Calculated properties

Calculations on Tm5CuSi2 (No. 63) with r²SCAN yield an atomic volume of 23 Å³/atom. With r²SCAN, we obtain for Mn6PtGa (P4/mmm) an atomic volume of 14 Å³/atom. With HSE06@PBE, we obtain for Sr3PbSe4 (No. 221) a calculated bandgap energy of 1.7 eV. Calculations on zinc-blende GaAs (F-43m) (+0.75% shear strain between [110] and [001]) with PBEsol yield a softest optical mode frequency at q = 0 (negative if unstable) of 266.6 cm^-1, a κ_l,avg (300 K) of 36.03 W/m·K and a mean κ_lat of the monoisotopic crystal at room temperature of 36.77 W/m·K. In the lab, GaAs (F-43m) shows a thermal conductivity of 0.45 W/(cm K) (n-type).